compound & space group & method & result \\
\hline
RuRhPt2 & P4/mmm & DFT (PBEsol) & volume of the unit cell (Z = 1) 56.74 Å³; volume per atom 14.18 Å³ \\
tetragonal Y₂NBi & P4/nmm & DFT (PBEsol) & volume of the unit cell (Z = 2) 181.4 Å³ \\
BaRuGaP & P4/nmm & r2SCAN meta-GGA & volume of the unit cell 192.8 Å³; number of formula units Z 2 \\
CsGeSbI6 & P312 & MACE-MPA-0 (machine-learned potential) & volume of the unit cell (9 atoms) 473.2 Å³ \\
monoclinic In₅GaAs₂PSb₃ & Pm & PET-MAD-S 1.6 (machine-learned potential) & volume of the unit cell 360.8 Å³; number of atoms in the cell 12 \\
monoclinic CsAgAsCl₆ & C2 & HSE06 hybrid DFT & volume of the unit cell 625.2 Å³; number of formula units Z 2 \\
monoclinic Ag₂CuO₃ & C2/c & DFT (PBEsol) & volume of the unit cell 312.1 Å³; number of formula units Z 4 \\
Rb4(N3)3I & P4/mbm & r²SCAN+rVV10 & volume of the unit cell 597.0 Å³; number of formula units Z 2 \\
monoclinic CsHS & P2₁/m & AM05 & volume of the unit cell (Z = 2) 189.4 Å³ \\
trigonal InAl₅AsSb₅ & P3m1 & r2SCAN meta-GGA & volume of the unit cell 352.0 Å³; number of formula units Z 1 \\
cubic Tc₃Ni & Pm-3m & r2SCAN meta-GGA & volume of the unit cell (Z = 1) 52.81 Å³ \\
BaCu2F6 & C2/m & r²SCAN+U & volume of the unit cell (Z = 2) 280.6 Å³; volume per atom 15.59 Å³ \\
orthorhombic NbRhNi & Amm2 & PET-OMat-S (machine-learned potential) & volume of the unit cell 172.7 Å³; number of formula units Z 4 \\
AgCuFe2Se4 & I-4 & r2SCAN meta-GGA & volume of the unit cell 360.0 Å³; number of formula units Z 2 \\
La4Pd12P & I4mm & r2SCAN meta-GGA & volume of the unit cell 628.3 Å³; number of atoms in the cell 34 \\
orthorhombic CaTi₂O₅ & Cmcm & r2SCAN meta-GGA & volume of the unit cell 474.6 Å³; number of formula units Z 4 \\
monoclinic MnV₃Al₂B₄ & Cm & r2SCAN meta-GGA & volume of the unit cell (20 atoms) 196.2 Å³ \\
tetragonal Ba₂PbTi₃O₉ & P4/mmm & SevenNet-0 (machine-learned potential) & volume of the unit cell 194.1 Å³; number of formula units Z 1 \\
rhombohedral YLaAl₂O₆ & R3 & r2SCAN meta-GGA & volume of the unit cell (hexagonal axes, 30 atoms) 352.8 Å³ \\
orthorhombic Hg₂Sn₂STe₃ & Pmmm & PET-MAD-S 1.6 (machine-learned potential) & volume of the unit cell (8 atoms) 227.4 Å³; volume per atom 28.43 Å³ \\
rhombohedral Hg₂AsBr & R3m & SevenNet-0 (machine-learned potential) & volume of the unit cell (hexagonal axes) 401.7 Å³; number of atoms in the cell 12 \\
rhombohedral In₃BNAs₃ & R3m & MACE-MPA-0 (machine-learned potential) & volume of the unit cell (hexagonal axes, 24 atoms) 575.4 Å³ \\
rhombohedral Pb₂Sn₂CdS₅ & R3m & DFT (PBEsol) & volume of the unit cell (hexagonal axes, Z = 3) 710.1 Å³ \\
tetragonal LaMgBi & I4/mmm & r²SCAN+rVV10 & volume of the unit cell (12 atoms) 351.4 Å³ \\